DFT results

| Compound | Space group | Case | Theory | Remark | Result |
|---|---|---|---|---|---|
| CuNa$_{2}$As | Cmcm, no. 63 | bands: hse06, direction: fastest, kelvin: 300, field: 100, length: 50, deformation: 2.2 | ensemble Monte Carlo (on r²SCAN's valleys corrected by HSE06, with an input set by hand) | with an input chosen by hand, with imaginary phonons left out | electron v$_{d}$,max 0.88 10⁷ cm/s; applied field needed to bring electrons to 90% of their highest drift velocity 47 kV/cm; electric field at peak electron drift velocity 72 kV/cm; electron drift velocity reduction from E$_{peak}$ to 2E_peak 21 %; drift velocity of electrons in an electric field of 100 kV/cm 0.82 10⁷ cm/s; average electron energy at 100 kV/cm 0.253 eV |
| La$_{4}$Ba$_{3}$O$_{9}$ | R3, no. 146 | - | ensemble Monte Carlo (on r²SCAN's valleys corrected by HSE06) | still rising where the simulation ends | electron v$_{d}$,max 1.08 10⁷ cm/s |